Computed values

Crystal	Symmetry	System	Functional	Remark	Result
tetragonal MgHgGe2As4	I-4	uniaxial strain ∥ [001]: +2.4%	r2SCANh	-	calculated energy gap 0.81 eV
orthorhombic UIrSi	Pnma	-	DFT-r2SCAN	-	average net Bader charge per U atom 1.58 e; average net Bader charge per Ir atom -1.62 e; average net Bader charge per Si atom 0.05 e
cubic Cs2NaNF6	Fm-3m	-	GW (G0W0 from PBE)	-	calculated Eg (direct) 5.524 eV
monolayer α-In2Se3 (octahedral In down)/1T-TaS2	-	-	r2SCAN+rVV10 with HSE06 band edges	this method failed a lab check: a barrier's change between two contacts, against spectra	Schottky barrier Φn 0.014 eV; Schottky barrier Φp 1.524 eV
monoclinic V2Ir3Pt3	Pm	-	r2SCAN+SOC	-	MAE/V 0.61 MJ/m³; magnetocrystalline anisotropy (MCA) 0.22 meV per magnetic atom; net spin magnetization 0.06 T
orthorhombic La2CoAg	Amm2	-	DFT-r2SCAN	-	ρλ along the worst axis 42.7 ×10⁻¹⁶ Ω m²
cubic Ca7PbO8(211) surface	Fm-3m	-	DFT-r2SCAN	-	surface energy σ 1.53 J/m²
MnSiO3	C2/c	-	r2SCAN+U and HSE06	-	ν of the strongest IR band 912 cm-1; IIR of the strongest band 640 km/mol; infrared intensity sum 3600 km/mol; largest ωLO among the polar modes 1105 cm-1
o-HfO2	Pca21	interstitial H complexed with a F substitutional on O (H_i–F_O)	DFT-r2SCAN	-	metastable (+1/+2) charge transition level above the VBM 4.45 eV; metastable (0/+1) charge transition level above the VBM 1.54 eV; metastable (-1/0) charge transition level above the VBM 4.75 eV; metastable (-2/-1) charge transition level above the VBM 4.29 eV
tetragonal NaLi2CrO4(100) surface	I-42m	d_slab = 10.0 Å	HISS	doubtful: this k-mesh is coarse for a metal	surface electron affinity 4.15 eV
rhombohedral SnTeHBr	R3m	-	HSE06+D3(BJ)	-	wavenumber of the lowest-lying optical phonon at the Brillouin zone centre (negative if imaginary) 31.07 cm-1
monoclinic Ba3In4Sn7	C2/m	-	DFT-r2SCAN	-	In–Sn nearest-neighbor distance 2.93 Å; shortest Sn–Sn bond length 3.09 Å; Ba–In nearest-neighbor distance 3.60 Å; Ba–Sn nearest-neighbor distance 3.62 Å
tetragonal La5Mg4Ag4	I4/m	-	DFT-r2SCAN	-	electronic DOS at the Fermi energy 1.01 per eV per atom
cubic NaYRuH6	F-43m	-	DFT-HSE06	-	calculated smallest valence-to-conduction band separation at the same k-point 4.00 eV; calculated electronic band gap Eg with SOC included 3.87 eV
rhombohedral CaMn2SnO6	R3	-	r2SCAN+U	-	incompressibility 152 GPa
hexagonal Ti2MnFe3	P63/mmc	-	DFT-r2SCAN	-	absorption cross section per unit volume of a small sphere in water from 400 to 700 nm 12 μm²/μm³; absorption cross section per unit volume of a small sphere in water from 700 to 1350 nm 3.5 μm²/μm³
cubic HeAs2O3	Fd-3m	-	r2SCAN+rVV10	-	electron effective mass 1.20 m_e
amorphous Fe66B26Ga8	-	-	DFT-r2SCAN	a learned potential made the glass	density ρ 7.26 g/cm3
cubic Ba3CaPt	Pm-3m	-	DFT-r2SCAN	-	R(450 nm) 21 %; R(550 nm) 59 %; R(633 nm) 63 %; R(650 nm) 65 %
orthorhombic Cr2SiO4	Fddd	-	r2SCAN+U	-	average net Bader charge per Cr atom 1.45 e; average net Bader charge per Si atom 3.31 e; average net Bader charge per O atom -1.56 e
Gd6TcO12	R-3	-	DFT-HSE06	-	calculated energy gap 1.62 eV
trigonal GaB3As3Bi	P3m1	-	DFT-HSE06	-	calculated Eg (direct) 0.694 eV; hole conductivity effective mass (directional harmonic mean) 0.214 m_e; shear modulus (VRH average) 83.14 GPa; polycrystalline Young's modulus (Hill) 196.0 GPa; elastic stiffness c11 217.1 GPa; elastic stiffness c12 44.57 GPa
hexagonal MoRu7	P-6m2	-	DFT-r2SCAN	-	electric field gradient (EFG) Vzz at molybdenum nuclei -3.28 ×10²¹ V/m²; (Vxx − Vyy)/Vzz at the Mo site 0.00; absolute value of eQV_zz/h at the molybdenum nucleus 1.74 MHz; highest NQR transition frequency for Mo 0.523 MHz
tetragonal Mg2CdZnS4	I-42m	-	DFT-r2SCAN	-	B/G 2.83; compressional wave velocity 5.36 km s⁻¹; shear wave velocity 2.63 km s⁻¹; average sound velocity 2.95 km s⁻¹; ΘD 312 K; theoretical minimum κL 0.74 W/m-K